First-principles data

| formula | space group | theory | remark | result |
|---|---|---|---|---|
| AlPd<sub>2</sub>Mg<sub>2</sub> | C2/m | r2SCAN meta-GGA | - | conventional cell volume 173.3 Å³; number of atoms in the cell 10; volume per atom 17.33 Å³ |
| KRbSe | F-43m | DFT-LDA | - | unit cell volume 442.7 Å³; number of formula units Z 4; volume per atom 36.90 Å³ |
| Bi<sub>3</sub>Cd<sub>2</sub>Ba<sub>4</sub>As | Cm | HSE06 hybrid DFT | - | unit cell volume 766.9 Å³; number of atoms in the cell 20; volume per atom 38.35 Å³ |
| 3R-molybdenum disulfide | - | GFN1-xTB (tight binding) | doubtful: it relaxed to a cell whose proportions differ from the given one's by over 8% | unit cell volume (hexagonal axes, Z = 3) 160.1 Å³ |
| SnCo<sub>2</sub>Sc | I4/mmm | r2SCAN meta-GGA | - | unit cell volume (16 atoms) 237.6 Å³ |
| Bi<sub>3</sub>Rh | Pnma | r2SCAN+rVV10 | - | unit cell volume (16 atoms) 431.0 Å³; volume per atom 26.94 Å³ |
| Ni<sub>2</sub>CuO<sub>3</sub> | C2/m | MACE-MPA-0 (machine-learned potential) | - | conventional cell volume 229.1 Å³; number of formula units Z 4 |
| Ti2W3C5 | Amm2 | r2SCAN+D3(BJ) | - | conventional cell volume 208.7 Å³; number of atoms in the cell 20 |
| cubic double perovskite MoDyBa<sub>2</sub>O<sub>6</sub> | - | r2SCAN meta-GGA | - | volume of the conventional unit cell (40 atoms) 592.8 Å³ |
| pyrite-type tin dioxide | Pa-3 | SevenNet-0 (machine-learned potential) | - | unit cell volume 138.7 Å³; number of atoms in the cell 12; volume per atom 11.55 Å³ |
| CsLaNi4As4 | C2/m | MACE-MPA-0 (machine-learned potential) | - | unit-cell volume (20 atoms) 395.2 Å³; volume per atom 19.76 Å³ |
| Al<sub>2</sub>PtRu | Pmmm | DFT-LDA | - | volume of the conventional unit cell (4 atoms) 53.59 Å³ |